compound & space group & system & functional & tin isomer shift referenced to SnO$_{2}$ or CaSnO$_{3}$ [mm/s] & quadrupolar splitting for Sn [mm/s] & Sn-site V$_{zz}$ [×10²¹ V/m²] & Sn-site field-gradient asymmetry parameter \\
\hline
Ti4Nb3Sn & P4/mmm & 119Sn Mössbauer spectrum & r²SCAN & 1.45 & -0.07 & 0.88 & 0.00 \\